Computed values

MgO (Fm-3m), +4.5% biaxial strain in the (111) plane, other dimensions held / GGA-PBEsol / static permittivity 13.8; vs experimental value: unstrained MgO (Fm-3m): static permittivity = 9.6 (298 K)